DFT results

r2SCAN+D3(BJ)-ATM predicts that TiAuTl (F-43m, No. 216) has a unit cell volume of 254.3 Å³ and a number of formula units Z of 4.

DFT-PBE predicts that Ba2BiNbO6 (P4/mmm, No. 123) has a unit cell volume (Z = 1) of 162.6 Å³.

PET-OMat-S (machine-learned potential) gives Mo6C5 (C2/m) a unit cell volume of 250.3 Å³, a number of atoms in the cell of 22 and a volume per atom of 11.38 Å³.

r2SCAN+U gives Bi6Mg26Th4O43 (P-1, No. 2) a unit cell volume of 937.7 Å³, a number of formula units Z of 1 and a volume per atom of 11.87 Å³.

DFT-r2SCAN gives C4H7I2NS2 (Cc) a unit cell volume (Z = 4) of 1020 Å³.

DFT-r2SCAN predicts that Hf3NiPt2AlSnSb (Imm2, No. 44) has a unit cell volume (18 atoms) of 359.3 Å³.

r2SCAN+D3(BJ) predicts that Al3B3N5Sb (Cm, No. 8) has a unit cell volume (24 atoms) of 350.1 Å³.

r2SCAN+rVV10 gives Cs(NH3)OH (P21/c) a unit cell volume (56 atoms) of 629.4 Å³.